Simulation summary

When the (213̄0) surface plane of alpha-Si₃N₄ is calculated with r2SCAN (remark: may be polar), the surface energy is 2.97 J/m2. When Si3N4 (phase not stated) is measured, the mean surface energy is 1.8 J/m² (clean powder).
When Eu₃GaO₆ (Cmc2₁) is calculated with r2SCAN, the rms displacement at 298 K (Eu, a) is 0.069 Å, the rms displacement at 298 K (Eu, b) is 0.069 Å, the rms displacement at 298 K (Eu, c) is 0.066 Å, the rms displacement at 298 K (Ga, a) is 0.079 Å, the rms displacement at 298 K (Ga, b) is 0.071 Å and the rms displacement at 298 K (Ga, c) is 0.062 Å.
When TiPd5In2 (I4/mmm) is calculated with r2SCAN, the mean Bader charge (Ti) is 1.57 e, the mean Bader charge (Pd) is -0.53 e and the mean Bader charge (In) is 0.53 e.
We ran PBEsol on Y3InN2 (P63/mmc) and found that its resistivity at 300 K of a square wire 8 nm wide is 29.8 μΩ cm.
When Fe at the Sb position in Ba₂GeSb₄S₁₀ (P4₂/mbc) (Wyckoff site 8h, x = 0.04, y = 0.84, z = 0, growth conditions giving the lowest defect formation energy) is calculated with r2SCAN+rVV10 with HSE06 band edges, the formation energy with Fermi level at valence band top (charge +1) is 1.14 eV, the formation energy with Fermi level at valence band top (charge 0) is 1.16 eV, the formation energy with Fermi level at valence band top (charge -1) is 2.19 eV, the formation energy with Fermi level at valence band top (charge -2) is 3.88 eV and the formation energy with Fermi level at valence band top (charge -3) is 5.18 eV.
When 29.9Al₂O₃-50.7ZnO-19.4In₂O₃ glass (mol%) is calculated with r2SCAN+rVV10 (remark: a learned potential made the glass; this method failed its lab check; its conductivities tend to be low), the Allen-Feldman thermal conductivity (600 K) is 0.960 W/(m K).
When Fe6GeSi (P4/mmm) is calculated with r2SCAN, the reflectance (450 nm) is 52 %, the reflectance (550 nm) is 62 %, the reflectance (633 nm) is 63 % and the reflectance (650 nm) is 62 %.
When La₃YO (Pm3̄m) (at p = 1 GPa) is calculated with AM05+SOC, the calculated band gap is 0.00 eV.
We ran r2SCAN with spin–orbit coupling on electrons in LaSeF (P6₃/mmc) and found that its highest power factor over relaxation time (with a coefficient of at least 100 microvolt per K, 900 K) is 13 ×10¹⁰ W/(m K² s).
We ran r2SCAN with HSE06 band edges on a Ge-on-Li antisite in Li₂SrGeS₄ (I4̄2m) (remark: further charges may be stable) and found that its unpaired electrons (charge +3) is 0.00, its unpaired electrons (charge +1) is 0.00, its unpaired electrons (charge 0) is 1 and its unpaired electrons (charge -1) is 0.00.
We ran r2SCAN+rVV10 on Ra₂ZnP₂ (Ibam) and found that its mean Bader basin volume (Ra) is 33.1 Å³, its mean Bader basin volume (Zn) is 13.7 Å³ and its mean Bader basin volume (P) is 35.6 Å³.
We ran r2SCAN on TaAl₃ (I4/mmm) and found that its states at the Fermi level is 0.35 per eV per atom.